Computed values

[r2SCAN with the coupling to phonons] YScAl6 (P4/mmm): Sommerfeld coefficient γ in r2SCAN = 6.78 mJ/(mol K²)
[r2SCAN with the coupling to phonons] BaPb6Sn2 (P4/mmm): Sommerfeld coefficient γ in r2SCAN = 16.15 mJ/(mol K²)